DFT results

With r2SCAN meta-GGA, we obtain for Mn2Pd2Au3 (space group C2/m) a log moment slope with log volume of 0.32 and a hydrostatic bulk modulus of 144 GPa.
Calculations on FeCo5 (space group #65) with r2SCAN meta-GGA yield a log moment slope with log volume of 0.38 and a hydrostatic bulk modulus of 210 GPa.
With r2SCAN meta-GGA, we obtain for CeMn2Ge2 (space group I4/mmm) a log moment slope with log volume of 0.64 and a hydrostatic bulk modulus of 73.6 GPa.
With r2SCAN meta-GGA, we obtain for GdNi2Sn2 (space group #129) a log moment slope with log volume of 0.04 and a hydrostatic bulk modulus of 108 GPa.
With r2SCAN meta-GGA, we obtain for Fe2RhIr6 (space group #2) a log moment slope with log volume of 0.90 and a hydrostatic bulk modulus of 301 GPa.
With r2SCAN meta-GGA, we obtain for V4Ru3Pt2 (space group #12) a log moment slope with log volume of 6.44 and a hydrostatic bulk modulus of 245 GPa.
With r2SCAN meta-GGA, we obtain for Ba2Rh3IrSb4 (space group #115) a log moment slope with log volume of 2.26 and a hydrostatic bulk modulus of 95.2 GPa.